Calculated properties

## Pt3AuSn8 in R-3, external pressure of 6 GPa
r2SCAN meta-GGA results
density of states within about 0.4 eV of the Fermi level: 0.456 states/eV per atom

## Na3P3O6N3H3·H2O in C2, hole carriers
r2SCAN + spin-orbit coupling results
remark: The holes are so heavy that they may hop rather than move in bands, which the calculation assumes
Seebeck coefficient at 300 K (doping 1e+18 per cm³): 739 μV/K
Seebeck coefficient at 300 K (doping 1e+19 per cm³): 540 μV/K
Seebeck coefficient at 300 K (doping 1e+20 per cm³): 341 μV/K
Seebeck coefficient at 300 K (doping 1e+21 per cm³): 130 μV/K

## V (110) on a fluorite-structured CaF2 (111) substrate
r2SCAN+rVV10 results
spacing: 2.21 Å

## Ba5Ga2Al3Sn in P-6m2, (0001) surface, ending in BaSn over Ba
r2SCAN meta-GGA results
work function: 2.79 eV

## CaMg9Au2 in I41/amd
r2SCAN meta-GGA results
field gradient Vzz (Ca): -0.50 ×10²¹ V/m²
field gradient's asymmetry (Ca): 0.00
quadrupole coupling size (Ca): 0.492 MHz
highest NQR line (Ca): 0.105 MHz

## Cu2HgSiTe4 (001) with a Gd2BiO2 (001) overlayer
r2SCAN+rVV10 results
remark: this method failed a lab check: work of separation
work of separation: 2.36 J/m²

## HfIn2Tl in I-4m2
HISS results
lowest optical phonon at the zone centre (negative if imaginary): 52.28 cm⁻¹

## CsI3 in Pnma
HSE06 hybrid DFT results
electronic permittivity: 4.18
refractive index: 2.05
birefringence: 0.530
reflectance below the gap: 0.118
electronic polarisability: 22.8 Å³ per formula unit